When the W-Al compound WAl4 [Cm] is calculated with r2SCAN, the unit-cell volume (Z = 6) is 475.2 Å³. We ran EAM (force field) on the Co-Pt-Ni compound Co2PtNi6 [C2/m] and found that its unit-cell volume (Z = 2) is 201.3 Å³. We ran MS0 on the strontium calcium telluride SrCaTe2 [P4/mmm] and found that its unit-cell volume is 142.9 Å³, its number of formula units Z is 1 and its volume per atom is 35.73 Å³. When MoTeSe [R3m] is calculated with r²SCAN+rVV10, the unit-cell volume (hexagonal axes) is 207.6 Å³, the number of atoms in the cell is 9 and the volume per atom is 23.07 Å³. When CuGaS2 (copper thiogallate) [Pna2_1] is calculated with r2SCAN, the unit-cell volume is 297.8 Å³ and the number of formula units Z is 4. When the ruthenium platinum nickel silicide Ru2PtNiSi8 [R3m] is calculated with PBE, the unit-cell volume (hexagonal axes) is 541.4 Å³ and the number of formula units Z is 3. When CaAs2P [P-1] is calculated with r²SCAN+rVV10, the unit-cell volume (Z = 2) is 175.7 Å³ and the volume per atom is 21.96 Å³. We ran PET-OMat-S (machine-learned potential) on the Mo-Pt compound MoPt2 [Cmmm] and found that its unit-cell volume is 93.41 Å³ and its number of atoms in the cell is 6.